Computed values

- ZnTe (space group F-43m), Al on Zn's site next to a vacancy of Te: HSE (remark: the host may rearrange around Al_Zn–v_Te(0); Al_Zn–v_Te can rearrange into a lower defect) metastable (+/0) donor level above the valence band 1.60 eV, metastable donor ionization energy (+/0) 0.63 eV
- Ga2AlPSb2 (space group I-4m2): GGA-PBEsol electron effective mass m* 0.19 m0
- YCuOS (space group P4/nmm, #129), at 5 GPa: r²SCAN frequency of the lowest Γ-point optical mode (negative values denote imaginary frequencies) 68.68 cm⁻¹
- Rb3PuBr6 (space group P2_1/c, #14): r2SCAN+U Pu spin moment magnitude (with SOC) 4.64 Bohr magnetons, net spin magnetic moment including spin–orbit interaction 4.85 μB per formula unit